Compound, Space group, Case, Method, Remark, Net moment [μB per atom]
Cr5Si3, I4/mcm, -, DFT-r2SCAN, -, 0.00
alpha-ferric fluoride, -, -, LAK, not the ground state, 1.25
KTl2CeCl6, P21/c, -, r²SCAN+U, -, 0.10
La2YPo3, P-3m1, -, DFT-r2SCAN, -, 0.00
C6H6N2O8U, Pc, -, r²SCAN+rVV10, -, 0.00
La3Zn4Ge4, Immm, -, DFT-r2SCAN, -, 0.00
Ba5InSe6, C2/m, -, r²SCAN+rVV10, -, 0.00
V6GaSi, Amm2, -, DFT-r2SCAN, -, 0.00
SrCa14Y, Amm2, -, DFT-r2SCAN, -, 0.00
MgHfN2, I41/amd, -, r²SCANh, -, 0.00
niobium(IV) telluride, P-6m2, -, r²SCAN+rVV10, the magnetic order is undecided, 0.14
Co2Ni (110), I4/mmm, 3.4 Å thick film, DFT-r2SCAN, -, 1.56
TiVO4 (100), Pmma, 7.6 Å thick film, r²SCAN+D3(BJ)-ATM, -, 0.17
Rh3Co7 (110), Amm2, 7.8 Å thick film, DFT (LDA), -, 1.44
ScInCrF6, C2, -, r²SCAN+U, -, 0.44
La3GaP4, Pnma, -, r²SCAN+rVV10, -, 0.00